{"formula": "Sb2W", "sg": "No. 12", "xc": "r2SCAN+rVV10", "unit cell volume [Å³]": 255.1, "number of atoms in the cell": 12}
{"formula": "CoTiV2", "sg": "No. 71", "xc": "DFT (PBEsol)", "unit cell volume (8 atoms) [Å³]": 102.4, "volume per atom [Å³]": 12.79}
{"formula": "MoO5W", "sg": "No. 38", "xc": "PET-OMat-S (machine-learned potential)", "unit cell volume (Z = 2) [Å³]": 197.0}
{"formula": "sodium lanthanum oxide", "sg": "No. 166", "xc": "DFT (PBEsol)", "unit cell volume (hexagonal axes) [Å³]": 190.7, "number of formula units Z": 3}
{"formula": "BeMg3O4", "sg": "No. 186", "xc": "DFT (r2SCAN)", "unit cell volume [Å³]": 166.5, "number of formula units Z": 2}
{"formula": "K2LaBiS4", "sg": "P2/m", "xc": "PBEsol+D3(BJ)", "unit cell volume (8 atoms) [Å³]": 208.9}
{"formula": "marcasite-type ruthenium diphosphide", "sg": "No. 58", "xc": "rVV10", "unit cell volume [Å³]": 91.20, "number of formula units Z": 2, "volume per atom [Å³]": 15.20}
{"formula": "Be2BrCl2CsI3Li", "sg": "No. 1", "xc": "r2SCAN+rVV10", "unit cell volume [Å³]": 307.1, "number of formula units Z": 1}
{"formula": "wurtzite magnesium sulfide", "sg": "No. 186", "xc": "DFT (PBE)", "unit cell volume [Å³]": 92.31, "number of atoms in the cell": 4, "volume per atom [Å³]": 23.08}
{"formula": "aluminum monosulfide", "sg": "No. 139", "xc": "SCAN", "unit cell volume (8 atoms) [Å³]": 138.8}
{"formula": "paraelectric lithium tantalate", "xc": "r2SCAN+rVV10", "unit cell volume (hexagonal axes, Z = 6) [Å³]": 315.6}
{"formula": "LaAuGa6", "sg": "P4/mmm", "xc": "PET-OMAD-S (machine-learned potential)", "unit cell volume (Z = 1) [Å³]": 155.0}
{"formula": "InN2Sc", "sg": "No. 12", "xc": "DFT (LDA)", "unit cell volume [Å³]": 278.4, "number of formula units Z": 6}
{"formula": "rock-salt HfC", "sg": "Fm-3m", "xc": "DFT (PBEsol)", "remark": "doubtful", "unit cell volume (Z = 4) [Å³]": 97.66}
{"formula": "CGeTaZr", "sg": "No. 187", "xc": "rev-vdW-DF2", "unit cell volume (8 atoms) [Å³]": 121.5, "volume per atom [Å³]": 15.19}
{"formula": "CaLaSi2", "sg": "Pmc21", "xc": "r2SCAN+SOC", "unit cell volume (8 atoms) [Å³]": 198.1}
{"formula": "MnP-type iridium monosilicide", "sg": "No. 62", "xc": "DFT (PBEsol)", "unit cell volume (8 atoms) [Å³]": 112.3}
{"formula": "Ca2Se3Tl2", "sg": "No. 166", "xc": "DFT (PBE)", "unit cell volume (hexagonal axes, Z = 3) [Å³]": 640.7}
{"formula": "AgAl3CuPt", "sg": "No. 25", "xc": "PET-OMAD-S (machine-learned potential)", "unit cell volume (Z = 1) [Å³]": 101.6}
{"formula": "BiCr2O6", "sg": "No. 162", "xc": "r2SCAN+U", "unit cell volume [Å³]": 103.8, "number of formula units Z": 1}
{"formula": "MoN4NbTi2", "sg": "No. 160", "xc": "SevenNet-0 (machine-learned potential)", "unit cell volume (hexagonal axes, Z = 3) [Å³]": 244.3, "volume per atom [Å³]": 10.18}
{"formula": "Bi3Hg4K", "sg": "No. 123", "xc": "WC", "unit cell volume [Å³]": 245.1, "number of formula units Z": 1, "volume per atom [Å³]": 30.63}
{"formula": "BaCsP7", "sg": "No. 11", "xc": "r2SCAN+rVV10", "unit cell volume (18 atoms) [Å³]": 552.1}
{"formula": "ordered Ge0.5Sn0.5O2", "sg": "No. 115", "xc": "DFT (PBEsol)", "unit cell volume [Å³]": 63.86, "number of atoms in the cell": 6}
{"formula": "F8GaIn2", "sg": "No. 12", "xc": "DFT (r2SCAN)", "unit cell volume (22 atoms) [Å³]": 274.1, "volume per atom [Å³]": 12.46}
{"formula": "Ca2Rh2Sb", "sg": "No. 15", "xc": "MACE-MPA-0 (machine-learned potential)", "unit cell volume (Z = 4) [Å³]": 448.4}
{"formula": "Nb2O5Sn", "sg": "No. 47", "xc": "r2SCAN+rVV10", "unit cell volume (8 atoms) [Å³]": 92.88, "volume per atom [Å³]": 11.61}
{"formula": "Cd2Zn3S2Se3", "sg": "Imm2", "xc": "DFT (PBEsol)", "unit cell volume (20 atoms) [Å³]": 463.2}
{"formula": "indium fluoride", "sg": "No. 167", "xc": "DFT (PBEsol)", "remark": "doubtful: the pseudopotential, basis or grid may have caused an error", "unit cell volume (hexagonal axes, 24 atoms) [Å³]": 358.7}
{"formula": "CrVO4-type aluminium phosphate", "xc": "hybrid DFT (HSE06)", "unit cell volume (24 atoms) [Å³]": 232.4}
{"formula": "CGeSi14", "sg": "No. 156", "xc": "PET-OMat-S (machine-learned potential)", "unit cell volume (Z = 1) [Å³]": 309.4}
{"formula": "Y3OsZn2", "sg": "P4/mmm", "xc": "DFT (PBEsol)", "unit cell volume [Å³]": 125.6, "number of atoms in the cell": 6, "volume per atom [Å³]": 20.94}